Calculated properties

Cs3Ag2HP4O14 (P-1)
functional: r2SCAN
electron density of states mass: 11 m_e
effective density of conduction states at 300 K: 9.1e+20 per cm³
distance to the next conduction band of its spin: 0.00 eV
hole mass: 3.0 m_e
hole density of states mass: 10 m_e
effective density of valence states at 300 K: 8.1e+20 per cm³

RbInICl (R3m)
functional: r²SCAN+rVV10
electron density of states mass: 0.38 m_e
effective density of conduction states at 300 K: 5.8e+18 per cm³
distance to the next conduction band: 1.84 eV
hole mass: 1.7 m_e
hole density of states mass: 4.9 m_e
effective density of valence states at 300 K: 2.7e+20 per cm³